Compound & Symmetry & Theory & Result \\
\hline
Na$_{5}$Pr$_{4}$Ge$_{4}$O$_{16}$F & #82 & DFT-r2SCAN & modulus of elasticity in shear 38 GPa; Young modulus 99 GPa \\
CsVP$_{2}$S$_{7}$ & #5 & DFT-r2SCAN & modulus of elasticity in shear 10.1 GPa; Young modulus 25.2 GPa; Poisson's ratio (μ) 0.25; theoretical density 2.72 g/cm³; bulk modulus of elasticity 13.0 GPa; universal anisotropy index (5G_V/G$_{R}$ + K$_{V}$/K$_{R}$ − 6) 5.3 \\
CaCuAl & #57 & DFT-r2SCAN & modulus of elasticity in shear 29.9 GPa; Young modulus 77.0 GPa; Poisson's ratio (μ) 0.29; theoretical density 3.62 g/cm³; bulk modulus of elasticity 59.9 GPa; universal anisotropy index (5G_V/G$_{R}$ + K$_{V}$/K$_{R}$ − 6) 1.0 \\
Zr$_{2}$Rh$_{3}$Zn$_{2}$ & #12 & DFT-r2SCAN & modulus of elasticity in shear 58.1 GPa; Young modulus 154 GPa; Poisson's ratio (μ) 0.33; theoretical density 9.04 g/cm³; bulk modulus of elasticity 145 GPa; universal anisotropy index (5G_V/G$_{R}$ + K$_{V}$/K$_{R}$ − 6) 0.35 \\